## Ca8Cu2Au (space group Cm)
DFT (r2SCAN) results
N(E_F) with SOC: 0.81 per eV per atom

## Sc6TeSe3 (space group P21/m)
DFT (r2SCAN) results
N(E_F) with SOC: 0.48 per eV per atom